Computed values

Compound & Space group & Theory & Shear elastic modulus [GPa] & Young's modulus of elasticity [GPa] \\
\hline
Ir₂HfSi & Cmcm & r2SCAN & 100 & 265 \\